Simulation summary

compound; symmetry; theory; worst-axis ρ0λ [×10⁻¹⁶ Ω m²]
CaAu₃Sn; P4/nmm; r2SCAN meta-GGA; 19.8